At the r²SCAN+rVV10 level, the silver mercury iodide Ag<sub>2</sub>Hg<sub>2</sub>I<sub>3</sub> (space group C2/m, monoclinic) shows a C<sub>abs</sub>/V of a small sphere in water (400–700 nm) of 7.5 μm²/μm³ and a C<sub>abs</sub>/V of a small sphere in water (700–1350 nm) of 9.4 μm²/μm³. According to r2SCAN meta-GGA, the yttrium hafnium sulfide Y<sub>6</sub>HfS<sub>8</sub> (space group Fm-3m, cubic) has a C<sub>abs</sub>/V of a small sphere in water (400–700 nm) of 47 μm²/μm³ and a C<sub>abs</sub>/V of a small sphere in water (700–1350 nm) of 7.7 μm²/μm³. At the r2SCAN meta-GGA level, VMoNi6 (space group Pmm2) shows a C<sub>abs</sub>/V of a small sphere in water (400–700 nm) of 6.7 μm²/μm³ and a C<sub>abs</sub>/V of a small sphere in water (700–1350 nm) of 2.4 μm²/μm³. At the r2SCAN meta-GGA level, the Au-Zn-In compound Au<sub>2</sub>Zn<sub>2</sub>In (space group I4/mmm, tetragonal) shows a C<sub>abs</sub>/V of a small sphere in water (400–700 nm) of 11 μm²/μm³ and a C<sub>abs</sub>/V of a small sphere in water (700–1350 nm) of 2.7 μm²/μm³.